First-principles data

K(Ba) in barium selenide (P63/mmc, hexagonal) was studied in the study of a defect (r2SCAN, along one configuration coordinate), where its RT width of the acceptor PL band equals 0.37 eV and its Huang-Rhys factor of the defect equals 31.3.